r2SCAN meta-GGA run on Mg2Pd5As2 (P4/mmm) finished: imaginary part of the dielectric constant due to interband transitions at 0.5 eV = 48, imaginary part of the dielectric constant due to interband transitions at 0.75 eV = 40, imaginary part of the dielectric constant due to interband transitions at 1 eV = 40, imaginary part of the dielectric constant due to interband transitions at 1.25 eV = 37, imaginary part of the dielectric constant due to interband transitions at 1.5 eV = 37, imaginary part of the dielectric constant due to interband transitions at 2 eV = 17
r2SCAN meta-GGA run on CaIrSn (No. 62) finished: imaginary part of the dielectric constant due to interband transitions at 3 eV = 9.2, imaginary part of the dielectric constant due to interband transitions at 5 eV = 6.8
r2SCAN meta-GGA run on Ni₂P₃Zr₂ (No. 12) finished: imaginary part of the dielectric constant due to interband transitions at 3 eV = 14, imaginary part of the dielectric constant due to interband transitions at 5 eV = 9.5
r2SCAN meta-GGA run on Ni4PdIn (F-43m) finished: imaginary part of the dielectric constant due to interband transitions at 0.5 eV = 77, imaginary part of the dielectric constant due to interband transitions at 0.75 eV = 44, imaginary part of the dielectric constant due to interband transitions at 1 eV = 34, imaginary part of the dielectric constant due to interband transitions at 1.25 eV = 27, imaginary part of the dielectric constant due to interband transitions at 1.5 eV = 24, imaginary part of the dielectric constant due to interband transitions at 2 eV = 17
r2SCAN meta-GGA run on Ba₂IrZn₂ (No. 12) finished: imaginary part of the dielectric constant due to interband transitions at 3 eV = 9.4, imaginary part of the dielectric constant due to interband transitions at 5 eV = 3.3
r2SCAN meta-GGA run on PdCu5Zn2 (Pbam) finished: imaginary part of the dielectric constant due to interband transitions at 3 eV = 7.1, imaginary part of the dielectric constant due to interband transitions at 5 eV = 6.4
r2SCAN meta-GGA run on TaW2MnB4 (Pmm2) finished: imaginary part of the dielectric constant due to interband transitions at 0.5 eV = 62, imaginary part of the dielectric constant due to interband transitions at 0.75 eV = 35, imaginary part of the dielectric constant due to interband transitions at 1 eV = 36, imaginary part of the dielectric constant due to interband transitions at 1.25 eV = 36, imaginary part of the dielectric constant due to interband transitions at 1.5 eV = 29, imaginary part of the dielectric constant due to interband transitions at 2 eV = 21
r2SCAN meta-GGA run on AgGa₂Pd₇ (No. 139) finished: imaginary part of the dielectric constant due to interband transitions at 0.5 eV = 46, imaginary part of the dielectric constant due to interband transitions at 0.75 eV = 41, imaginary part of the dielectric constant due to interband transitions at 1 eV = 31, imaginary part of the dielectric constant due to interband transitions at 1.25 eV = 26, imaginary part of the dielectric constant due to interband transitions at 1.5 eV = 24, imaginary part of the dielectric constant due to interband transitions at 2 eV = 18
r²SCAN+rVV10 run on BaPdBr5 (C2/c) finished: imaginary part of the dielectric constant due to interband transitions at 3 eV = 3.2, imaginary part of the dielectric constant due to interband transitions at 5 eV = 0.54
r2SCAN meta-GGA run on LuPtSi (Pnma) finished: imaginary part of the dielectric constant due to interband transitions at 0.5 eV = 33, imaginary part of the dielectric constant due to interband transitions at 0.75 eV = 22, imaginary part of the dielectric constant due to interband transitions at 1 eV = 19, imaginary part of the dielectric constant due to interband transitions at 1.25 eV = 16, imaginary part of the dielectric constant due to interband transitions at 1.5 eV = 20, imaginary part of the dielectric constant due to interband transitions at 2 eV = 14
r2SCAN meta-GGA run on AlCuNi₃Y (No. 10) finished: imaginary part of the dielectric constant due to interband transitions at 0.5 eV = 91, imaginary part of the dielectric constant due to interband transitions at 0.75 eV = 58, imaginary part of the dielectric constant due to interband transitions at 1 eV = 37, imaginary part of the dielectric constant due to interband transitions at 1.25 eV = 26, imaginary part of the dielectric constant due to interband transitions at 1.5 eV = 21, imaginary part of the dielectric constant due to interband transitions at 2 eV = 16
r2SCAN meta-GGA run on In₂Nb₂Rh₃ (No. 166) finished: imaginary part of the dielectric constant due to interband transitions at 0.5 eV = 46, imaginary part of the dielectric constant due to interband transitions at 0.75 eV = 43, imaginary part of the dielectric constant due to interband transitions at 1 eV = 33, imaginary part of the dielectric constant due to interband transitions at 1.25 eV = 25, imaginary part of the dielectric constant due to interband transitions at 1.5 eV = 22, imaginary part of the dielectric constant due to interband transitions at 2 eV = 19
r2SCAN meta-GGA run on YbB2O4 (Pbcn) finished: imaginary part of the dielectric constant due to interband transitions at 0.5 eV = 0.42, imaginary part of the dielectric constant due to interband transitions at 0.75 eV = 0.22, imaginary part of the dielectric constant due to interband transitions at 1 eV = 0.20, imaginary part of the dielectric constant due to interband transitions at 1.25 eV = 1.7, imaginary part of the dielectric constant due to interband transitions at 1.5 eV = 2.4, imaginary part of the dielectric constant due to interband transitions at 2 eV = 1.5
r2SCAN meta-GGA run on RhAg8 (I4/mmm) finished: imaginary part of the dielectric constant due to interband transitions at 3 eV = 5.2, imaginary part of the dielectric constant due to interband transitions at 5 eV = 4.2
r2SCAN meta-GGA run on FeHfMnZr (No. 216) finished: imaginary part of the dielectric constant due to interband transitions at 0.5 eV = 37, imaginary part of the dielectric constant due to interband transitions at 0.75 eV = 40, imaginary part of the dielectric constant due to interband transitions at 1 eV = 21, imaginary part of the dielectric constant due to interband transitions at 1.25 eV = 15, imaginary part of the dielectric constant due to interband transitions at 1.5 eV = 13, imaginary part of the dielectric constant due to interband transitions at 2 eV = 10
r2SCAN meta-GGA run on Al₂NiRh (No. 123) finished: imaginary part of the dielectric constant due to interband transitions at 3 eV = 9.8, imaginary part of the dielectric constant due to interband transitions at 5 eV = 5.7